Y$_{7}$GeS$_{5}$ in Cmcm
functional: r²SCAN
average partial charge on yttrium by Bader partitioning: 1.57 e
average partial charge on germanium by Bader partitioning: -2.39 e
average partial charge on sulfur by Bader partitioning: -1.72 e

Cs$_{2}$LaNpSe$_{4}$ in P$\bar{3}$m1
functional: r²SCAN+rVV10
average partial charge on cesium by Bader partitioning: 0.77 e
average partial charge on lanthanum by Bader partitioning: 1.85 e
average partial charge on neptunium by Bader partitioning: 1.81 e
average partial charge on selenium by Bader partitioning: -1.30 e

Fr2SrP2O7 in C2/c
functional: r²SCAN
average partial charge on francium by Bader partitioning: 0.89 e
average partial charge on strontium by Bader partitioning: 1.71 e
average partial charge on phosphorus by Bader partitioning: 3.85 e
average partial charge on oxygen by Bader partitioning: -1.60 e

Cs$_{2}$LiPuI$_{5}$ in Cmc2$_{1}$
functional: r²SCAN+U
average partial charge on cesium by Bader partitioning: 0.83 e
average partial charge on lithium by Bader partitioning: 0.90 e
average partial charge on plutonium by Bader partitioning: 1.43 e
average partial charge on iodine by Bader partitioning: -0.80 e

NbWZn$_{4}$ in F$\bar{4}$3m
functional: r²SCAN
average partial charge on niobium by Bader partitioning: 0.94 e
average partial charge on tungsten by Bader partitioning: -0.12 e
average partial charge on zinc by Bader partitioning: -0.20 e

Y$_{3}$PdIn$_{3}$Si$_{2}$ in P$\bar{6}$2m
functional: r²SCAN
average partial charge on yttrium by Bader partitioning: 1.59 e
average partial charge on palladium by Bader partitioning: -1.24 e
average partial charge on indium by Bader partitioning: -0.15 e
average partial charge on silicon by Bader partitioning: -1.54 e

La4YPd15 in P4/mmm
functional: r²SCAN
average partial charge on lanthanum by Bader partitioning: 1.47 e
average partial charge on yttrium by Bader partitioning: 1.74 e
average partial charge on palladium by Bader partitioning: -0.51 e

PdAu$_{14}$Sn in Amm2
functional: r²SCAN
average partial charge on palladium by Bader partitioning: -0.05 e
average partial charge on gold by Bader partitioning: -0.06 e
average partial charge on tin by Bader partitioning: 0.90 e

Ca$_{3}$Ir$_{4}$Ga$_{7}$ in C2/m
functional: r²SCAN
average partial charge on calcium by Bader partitioning: 1.39 e
average partial charge on iridium by Bader partitioning: -1.50 e
average partial charge on gallium by Bader partitioning: 0.26 e

Ba4PbZr3O12 in Im-3m
functional: r²SCAN
average partial charge on barium by Bader partitioning: 1.59 e
average partial charge on lead by Bader partitioning: 2.17 e
average partial charge on zirconium by Bader partitioning: 2.64 e
average partial charge on oxygen by Bader partitioning: -1.37 e

La$_{2}$Co$_{2}$Zn$_{3}$ in C2/m
functional: r²SCAN
average partial charge on lanthanum by Bader partitioning: 1.21 e
average partial charge on cobalt by Bader partitioning: -0.70 e
average partial charge on zinc by Bader partitioning: -0.34 e

Mg$_{3}$FeAl$_{8}$Si$_{10}$O$_{36}$ in C2
functional: r²SCAN+U
average partial charge on magnesium by Bader partitioning: 1.78 e
average partial charge on iron by Bader partitioning: 1.52 e
average partial charge on aluminum by Bader partitioning: 2.58 e
average partial charge on silicon by Bader partitioning: 3.35 e
average partial charge on oxygen by Bader partitioning: -1.69 e

Ti$_{5}$In in Cmmm
functional: r²SCAN
average partial charge on indium by Bader partitioning: -1.64 e

Ca$_{2}$Pd$_{9}$As$_{3}$ in C2/c
functional: r²SCAN
average partial charge on calcium by Bader partitioning: 1.42 e
average partial charge on palladium by Bader partitioning: -0.29 e
average partial charge on arsenic by Bader partitioning: -0.07 e

Er$_{2}$FeGa$_{8}$ in P4/mmm
functional: r²SCAN
average partial charge on erbium by Bader partitioning: 1.39 e
average partial charge on iron by Bader partitioning: -0.24 e
average partial charge on gallium by Bader partitioning: -0.32 e

SrIrZnSn in R3m
functional: r²SCAN
average partial charge on strontium by Bader partitioning: 1.40 e
average partial charge on iridium by Bader partitioning: -1.48 e
average partial charge on zinc by Bader partitioning: 0.10 e
average partial charge on tin by Bader partitioning: -0.02 e

Rb$_{4}$(O$_{2}$)$_{3}$ in P1
functional: r²SCAN
average partial charge on rubidium by Bader partitioning: 0.86 e
average partial charge on oxygen by Bader partitioning: -0.57 e

La3Ru2B2N3 in I4/mmm
functional: r²SCAN
average partial charge on lanthanum by Bader partitioning: 1.77 e
average partial charge on ruthenium by Bader partitioning: -0.30 e
average partial charge on boron by Bader partitioning: 0.58 e
average partial charge on nitrogen by Bader partitioning: -1.95 e

Y$_{3}$RhPt$_{2}$In$_{2}$Ge in Amm2
functional: r²SCAN
average partial charge on yttrium by Bader partitioning: 1.74 e
average partial charge on rhodium by Bader partitioning: -1.14 e
average partial charge on platinum by Bader partitioning: -1.83 e
average partial charge on indium by Bader partitioning: -0.04 e
average partial charge on germanium by Bader partitioning: -0.32 e

Eu$_{5}$Cr$_{2}$O$_{12}$ in C2/m
functional: r²SCAN
average partial charge on europium by Bader partitioning: 2.08 e
average partial charge on chromium by Bader partitioning: 2.11 e
average partial charge on oxygen by Bader partitioning: -1.22 e

Na$_{5}$VO$_{5}$ in Pbcm
functional: r²SCAN
average partial charge on sodium by Bader partitioning: 0.86 e
average partial charge on vanadium by Bader partitioning: 2.20 e
average partial charge on oxygen by Bader partitioning: -1.30 e

Ca3Rh4Al12 in P63/mmc
functional: r²SCAN
average partial charge on calcium by Bader partitioning: 1.30 e
average partial charge on rhodium by Bader partitioning: -4.23 e
average partial charge on aluminum by Bader partitioning: 1.09 e

Hf$_{4}$IrPd in P4/mcc
functional: r²SCAN
average partial charge on hafnium by Bader partitioning: 1.04 e
average partial charge on iridium by Bader partitioning: -2.39 e
average partial charge on palladium by Bader partitioning: -1.75 e

SrLaNiRuO$_{6}$ in Pc
functional: r²SCAN+U
average partial charge on strontium by Bader partitioning: 1.63 e
average partial charge on lanthanum by Bader partitioning: 2.17 e
average partial charge on nickel by Bader partitioning: 1.37 e
average partial charge on ruthenium by Bader partitioning: 2.07 e
average partial charge on oxygen by Bader partitioning: -1.21 e